Simulation summary

SiO₂ in Pm
functional: r2SCAN meta-GGA
largest coupling of a longitudinal thickness vibration: 0.6 %
largest longitudinal piezoelectric strain coefficient: 2.3 pC/N
largest longitudinal piezoelectric stress coefficient: 0.11 C/m²
largest transverse coefficient e31,f of a clamped film: 0.11 C/m²
largest longitudinal piezoelectric voltage coefficient: 66.9 mV m/N
largest harvesting figure e31,f²/ε: 0.4 GPa